Simulation summary

Zr₅AgGe₃ (P6₃/mcm, #193) was studied in r²SCAN, where its mean Bader basin volume (Zr) equals 16.0 Å³, its mean Bader basin volume (Ag) equals 20.1 Å³ and its mean Bader basin volume (Ge) equals 24.3 Å³.
Within Stillinger-Weber (force field), Hg3STe2 (P3m1) is found to have a lowest optical phonon at the zone centre (negative if imaginary) of 19.71 cm⁻¹.